Simulation summary

formula & symmetry & system & functional & result \\
\hline
Ca3Ag4Ge4 & Immm & (100) surface, ending in Ca3Ag4Ge4 over Ca3Ag4Ge4 & DFT (r2SCAN) & perpendicular relaxation of the outermost silver atoms away from the slab's central plane -0.19 Å; perpendicular relaxation of the outermost germanium atoms away from the slab's central plane 0.14 Å \\
CrTi₂Se₆ & C2/m, #12 & (20-1) face, terminated by 3 Se, with CrTi₂ beneath & r2SCAN+rVV10 & perpendicular relaxation of the outermost selenium atoms away from the slab's central plane 0.04 Å \\
BaSrMnSe₃ & Pnma, #62 & (100) face, Ba-terminated, with Se beneath & r2SCAN+rVV10 & perpendicular relaxation of the outermost barium atoms away from the slab's central plane -0.36 Å \\
CuMnInTe₃ & Cm, #8 & (010) face, CuMnInTe₃-terminated, with CuMnInTe₃ beneath & r2SCAN+rVV10 & perpendicular relaxation of the outermost copper atoms away from the slab's central plane -0.66 Å; perpendicular relaxation of the outermost indium atoms away from the slab's central plane -0.52 Å; perpendicular relaxation of the outermost manganese atoms away from the slab's central plane -0.93 Å \\
icosahedral boron arsenide (B₆As) & - & (0001) face, terminated by 3 B, with As beneath & DFT (r2SCAN) & perpendicular relaxation of the outermost boron atoms away from the slab's central plane -0.19 Å \\
YIrSn & Pnma, #62 & (100) face, Y-terminated, with Sn beneath & DFT (r2SCAN) & perpendicular relaxation of the outermost yttrium atoms away from the slab's central plane -0.31 Å \\
SrAl₂Si₂ & P-3m1, #164 & (10-11) face, Al-terminated, with Si beneath & DFT (r2SCAN) & perpendicular relaxation of the outermost aluminum atoms away from the slab's central plane -0.40 Å \\
beta-rhenium tetrachloride & P2/c, #13 & (011) face, Cl-terminated, with Cl, Cl and Cl beneath & r2SCAN+rVV10 & perpendicular relaxation of the outermost chlorine atoms away from the slab's central plane 0.03 Å \\
gallium(III) telluride & Cc, #9 & (010) face, GaTe₂-terminated, with Te beneath & r2SCAN+rVV10 & perpendicular relaxation of the outermost gallium atoms away from the slab's central plane -0.48 Å \\
Sr₂Cu₃ & Cmcm, #63 & (110) face, Sr-terminated, with Sr and Cu beneath & DFT (r2SCAN) & perpendicular relaxation of the outermost strontium atoms away from the slab's central plane -0.22 Å \\
α-alumina & R-3c, #167 & (10-11) face, O-terminated, with Al, O and Al beneath & DFT (r2SCAN) & perpendicular relaxation of the outermost oxygen atoms away from the slab's central plane 0.13 Å \\
KHC2O4 & P21/c & (10-2) surface, ending in K over HCO3 & r2SCAN+rVV10 & perpendicular relaxation of the outermost potassium atoms away from the slab's central plane -0.37 Å \\
ZrSi2 & Fddd & (001) surface, ending in ZrSi2 over ZrSi2 & DFT (r2SCAN) & perpendicular relaxation of the outermost zirconium atoms away from the slab's central plane -0.03 Å; perpendicular relaxation of the outermost silicon atoms away from the slab's central plane -0.11 Å \\
BaSb2 & P21/m & (100) surface, ending in Ba over Sb & r2SCAN+rVV10 & perpendicular relaxation of the outermost barium atoms away from the slab's central plane -0.31 Å \\
Na₂TmWO₄(PO₄) & Ibca, #73 & (011) face, Na-terminated, with Tm beneath & DFT (r2SCAN) & perpendicular relaxation of the outermost sodium atoms away from the slab's central plane -0.33 Å \\
rocksalt magnesium sulfide & - & (210) face, MgS-terminated, with MgS beneath & DFT (r2SCAN) & perpendicular relaxation of the outermost magnesium atoms away from the slab's central plane -0.23 Å; perpendicular relaxation of the outermost sulfur atoms away from the slab's central plane 0.08 Å \\
CaBi3O6 & R-3 & (10-10) surface, ending in Bi over BiO, O, half a plane of O, half a plane of O and O & DFT (r2SCAN) & perpendicular relaxation of the outermost bismuth atoms away from the slab's central plane -0.41 Å \\
Ho₃CrB₇ & Cmcm, #63 & (100) face, Ho₃CrB₇-terminated, with Ho₃CrB₇ beneath & DFT (r2SCAN) & perpendicular relaxation of the outermost holmium atoms away from the slab's central plane 0.16 Å; perpendicular relaxation of the outermost chromium atoms away from the slab's central plane 0.03 Å \\
RbSbBrF₃ & P-1, #2 & (010) face, F-terminated, with Sb beneath & DFT (r2SCAN) & perpendicular relaxation of the outermost fluorine atoms away from the slab's central plane -0.20 Å \\
Ti₆In₂N & P-3m1, #164 & (10-10) face, TiIn-terminated, with 2 Ti beneath & DFT (r2SCAN) & perpendicular relaxation of the outermost titanium atoms away from the slab's central plane -0.10 Å; perpendicular relaxation of the outermost indium atoms away from the slab's central plane 0.01 Å \\
CaSc₄Pd₅ & P4/mmm, #123 & (101) face, Sc-terminated, with Pd beneath & DFT (r2SCAN) & perpendicular relaxation of the outermost scandium atoms away from the slab's central plane -0.22 Å \\
Pr5Ni6In11 & Cmmm & (010) surface, ending in In over 2 Pr & DFT (r2SCAN) & perpendicular relaxation of the outermost indium atoms away from the slab's central plane -0.23 Å \\
TaVW & Imma, #74 & (001) face, terminated by half a layer of V, with Ta beneath & DFT (r2SCAN) & perpendicular relaxation of the outermost vanadium atoms away from the slab's central plane -0.12 Å \\
Sc₄P₃S & Cmmm, #65 & (110) face, terminated by half a layer of PS, with 2 Sc beneath & DFT (r2SCAN) & perpendicular relaxation of the outermost sulfur atoms away from the slab's central plane -0.10 Å; perpendicular relaxation of the outermost phosphorus atoms away from the slab's central plane -0.06 Å \\